Simulation summary

Formula  Symmetry  Method  Result
monoclinic La2(CN2)3  C2/c  r²SCAN  shear modulus 34 GPa; Young's modulus 89 GPa
orthorhombic Cu2ZnGeTe2S2  Fmm2  r²SCAN  shear modulus 29.5 GPa; Young's modulus 76.8 GPa; Poisson ratio 0.30; density 5.36 g/cm³; hydrostatic bulk modulus 64.5 GPa; universal anisotropy index 0.76
HfIrPd2  P4/mmm  r²SCAN  shear modulus 106 GPa; Young's modulus 275 GPa; Poisson ratio 0.30; density 15.5 g/cm³; hydrostatic bulk modulus 226 GPa; universal anisotropy index 0.31
monoclinic diamminedichloronickel(II)  C2/m  r2SCAN+U+rVV10  shear modulus 13.8 GPa; Young's modulus 35.4 GPa; Poisson ratio 0.28; density 2.39 g/cm³; hydrostatic bulk modulus 26.2 GPa; universal anisotropy index 1.2
trigonal barium titanium borate  P-31c  r2SCAN+rVV10  shear modulus 30 GPa; Young's modulus 82 GPa
pseudobrookite-type ferrous dititanate  -  r2SCAN+U  shear modulus 66 GPa; Young's modulus 177 GPa
Ba3Au2  R-3c  r²SCAN  shear modulus 8.8 GPa; Young's modulus 23.1 GPa; Poisson ratio 0.32; density 6.05 g/cm³; hydrostatic bulk modulus 20.9 GPa; universal anisotropy index 0.28
tetragonal Y2ZrPt2  P4/mbm  r²SCAN  shear modulus 31.9 GPa; Young's modulus 87.4 GPa; Poisson ratio 0.37; density 9.66 g/cm³; hydrostatic bulk modulus 110 GPa; universal anisotropy index 0.22